We ran rev-vdW-DF2 on WHfSe₂Te₂ in #187 and found that its cell volume (6 atoms) is 150.1 Å³ and its volume per atom is 25.02 Å³.
We ran DFT-HSE06 on MgSnTe₂ in #166 and found that its cell volume (hexagonal axes) is 701.6 Å³ and its number of atoms in the cell is 24.
We ran Stillinger-Weber (force field) on ordered HgSe₀.₄Te₀.₆ in #160 and found that its cell volume (hexagonal axes) is 941.8 Å³ and its number of atoms in the cell is 30.
We ran DFT-PBEsol on Cu2AlGaS2Se2 in C2 and found that its cell volume is 315.1 Å³ and its number of formula units Z is 2.
We ran DFT-r2SCAN on ZnFe2S4 in Pmn21 and found that its cell volume is 290.2 Å³, its number of formula units Z is 2 and its volume per atom is 20.73 Å³.
We ran DFT-PBEsol on Ag₂PtCl₆ in #225 and found that its cell volume is 794.0 Å³, its number of formula units Z is 4 and its volume per atom is 22.06 Å³.
When PtAg in #166 is calculated with DFT-PBEsol, the cell volume (hexagonal axes, 12 atoms) is 187.3 Å³.
We ran r2SCAN+rVV10 on CdZnInSbTe₂ in #31 and found that its cell volume (Z = 2) is 388.7 Å³ and its volume per atom is 32.39 Å³.
When half-Heusler TiCoSb is calculated with DFT-PBEsol, the cell volume (Z = 4) is 196.9 Å³.
We ran DFT-r2SCAN on SrLa2O4 in Fd-3m and found that its cell volume (56 atoms) is 1100 Å³ and its volume per atom is 19.64 Å³.
We ran r2SCAN+rVV10 on RbBiCl₂F₂ in #63 and found that its cell volume is 544.8 Å³ and its number of formula units Z is 4.
When YPS in Pnma is calculated with DFT-PBEsol, the cell volume is 226.5 Å³ and the number of atoms in the cell is 12.
We ran DFT-r2SCAN on Ti₂B in #12 and found that its cell volume is 155.9 Å³ and its number of formula units Z is 4.
We ran DFT-PBEsol on CaZn5 in P6/mmm and found that its cell volume is 100.9 Å³, its number of atoms in the cell is 6 and its volume per atom is 16.82 Å³.
When ZrZn5 in Cmmm is calculated with r2SCAN-L, the cell volume (Z = 2) is 189.4 Å³ and the volume per atom is 15.78 Å³.
When SrCaAl₄Pt₂Pb₂ in #38 is calculated with SevenNet-0 (machine-learned potential) (remark: doubtful: it relaxed to a cell whose proportions differ from the given one's by over 8%), the cell volume is 465.6 Å³ and the number of formula units Z is 2.